First-principles data

PW91 predicts that Mn<sub>2</sub>CuNiIn<sub>8</sub> (P422) has a total spin moment per formula unit of 0.18 μB.

r2SCAN predicts that U3Rh4P4 (Immm) has a total spin moment per formula unit of 0.00 μB.

r2SCAN gives Na<sub>4</sub>MnO<sub>2</sub>Te<sub>2</sub> (P4<sub>2</sub>/mmc) a total spin moment per formula unit of 0.00 μB.

r²SCAN+U predicts that Rb<sub>5</sub>Mn<sub>3</sub>F<sub>14</sub> (I4/mmm) (remark: the magnetic order is undecided) has a total spin moment per formula unit of 4.00 μB.

HSE06 predicts that Ag<sub>4</sub>Au<sub>2</sub>Ga<sub>3</sub>Al<sub>3</sub>O<sub>12</sub> (C2/m) has a total spin moment per formula unit of 0.00 μB.

r²SCAN+U gives Mn7CrO8 (P42/mmc) a total spin moment per formula unit of 0.00 μB.

WC predicts that CrAu<sub>3</sub> (I4/mmm) has a total spin moment per formula unit of 0.00 μB.

PBEsol+SOC gives Nb2MnFeIr2Al2 (P-4m2) (remark: another spin order may be lower) a total spin moment per formula unit of 0.89 μB.

r2SCAN gives U<sub>2</sub>Si (C2/m) a total spin moment per formula unit of 0.00 μB.

r2SCAN gives FeCoAl4 (C2/m) a total spin moment per formula unit of 1.00 μB.

r²SCAN+rVV10 predicts that CdGaI<sub>3</sub> (R-3) has a total spin moment per formula unit of 0.00 μB.

r2SCAN gives FeGe4S2Te3 (Cm) (remark: another spin order may be lower) a total spin moment per formula unit of 3.38 μB.

HSE06 gives Li4AgGaAs2Se (Cccm) a total spin moment per formula unit of 0.00 μB.

r2SCAN gives PdBi<sub>2</sub> (I4/mmm) a total spin moment per formula unit of 0.00 μB.

r²SCAN+rVV10 predicts that Sr<sub>2</sub>NiO<sub>3</sub>I (P4/nmm) (remark: another spin order may be lower) has a total spin moment per formula unit of 1.05 μB.

PBEsol gives FeNi<sub>5</sub>B<sub>4</sub> (C2/m) (remark: another spin order may be lower) a total spin moment per formula unit of 1.84 μB.